{"formula": "InTe3YZn", "sg": "Cmcm", "xc": "r2SCAN+rVV10", "mean electron mass [m_e]": 0.48}
{"formula": "AcNaO8W2", "sg": "I-4", "xc": "r²SCAN", "field gradient Vzz (Na) [×10²¹ V/m²]": -0.32, "field gradient's asymmetry (Na)": 0.00, "quadrupole coupling size (Na) [MHz]": 0.798, "highest NQR line (Na) [MHz]": 0.399, "field gradient Vzz (Ac) [×10²¹ V/m²]": -17.1, "field gradient's asymmetry (Ac)": 0.00}
{"formula": "Cu4LiNb", "sg": "F-43m", "xc": "PET-OMat-S (machine-learned potential)", "lowest optical phonon at the zone centre (negative if imaginary) [cm⁻¹]": 74.36}
{"formula": "B2TeTi5", "sg": "I4/mcm", "xc": "r²SCAN", "Curie Weiss temperature [K]": 30}
{"formula": "Si4Y3", "sg": "Cmcm", "xc": "r²SCAN", "interband ε2 (3 eV)": 16, "interband ε2 (5 eV)": 9.6}
{"formula": "K2O8S2Zn", "sg": "P2_1/c", "xc": "r²SCAN", "mean Bader basin volume (K) [Å³]": 19.9, "mean Bader basin volume (Zn) [Å³]": 9.7, "mean Bader basin volume (S) [Å³]": 3.5, "mean Bader basin volume (O) [Å³]": 16.3}
{"formula": "Bi2SiO5", "sg": "Cmc21", "case": "N on O's site, site 4a at 0 0.48 0.7", "xc": "r2SCAN with HSE06 band edges", "transition level above valence band (0/-1) [eV]": 1.46, "transition level below conduction band (0/-1) [eV]": 2.57}
{"formula": "MgS4Zn3", "sg": "P-43m", "case": "substitutional Li on the Zn site (LiZn), in the growth that favours it most", "xc": "r2SCAN with HSE06 band edges", "remark": "further charges may be stable", "formation energy with Fermi level in mid gap [eV]": -0.01}
{"formula": "MgO4Pt3", "sg": "Cmmm", "xc": "HSE06", "calculated band gap [eV]": 0.8}
{"formula": "InO6Y3", "sg": "Cmc2_1", "case": "at 600 K", "xc": "r²SCAN", "median free path (heat carriers) [nm]": 6.2, "median speed (heat carriers) [km/s]": 2.5, "median lifetime (heat carriers) [ps]": 2.3}
{"formula": "Sc6SeO12", "sg": "R-3", "xc": "r²SCAN", "bulk modulus [GPa]": 184}
{"formula": "ClCuHgP", "sg": "I4_1/amd", "xc": "r2SCAN+rVV10", "energy of formation [eV/atom]": -0.3}